Compound & Symmetry & Functional & Absorption of a small sphere in water (400 to 700 nm) [μm²/μm³] & Absorption of a small sphere in water (700 to 1350 nm) [μm²/μm³] \\
\hline
ScZrSeS & R3m & r²SCAN & 31 & 6.6 \\
intermetallic Mg$_{4}$MoRh$_{5}$ & P4/mmm, no. 123 & r²SCAN & 18 & 5.0 \\
Ba$_{2}$AgAuAs$_{2}$ (barium silver gold arsenide) & P$\bar{6}$m2, no. 187 & r2SCAN+rVV10 & 13 & 2.0 \\
intermetallic Zr$_{3}$Pd$_{2}$Pt & P2$_{1}$/m, no. 11 & r²SCAN & 16 & 5.0 \\
Y$_{6}$Ge$_{2}$AsS$_{3}$ & C2/m, no. 12 & r²SCAN & 15 & 7.0 \\
intermetallic NiRh$_{3}$ & Pmmm, no. 47 & r²SCAN & 7.2 & 1.6 \\
intermetallic Sr$_{2}$IrIn$_{8}$ & P4/mmm, no. 123 & r²SCAN & 17 & 3.2 \\
YMnRuSi$_{2}$ (yttrium manganese ruthenium silicide) & I$\bar{4}$m2, no. 119 & r²SCAN & 16 & 4.7 \\
HfTiFe4 & F-43m & r²SCAN & 13 & 3.4 \\
intermetallic TaPd$_{8}$ & I4/mmm, no. 139 & r²SCAN & 11 & 4.4 \\
Ba$_{2}$MoN$_{3}$ (barium molybdenum nitride) & Cmce, no. 64 & r²SCAN & 9.8 & 12 \\
Pt$_{3}$Se$_{4}$ (platinum selenide) & R$\bar{3}$m, no. 166 & r2SCAN+rVV10 & 15 & 3.9 \\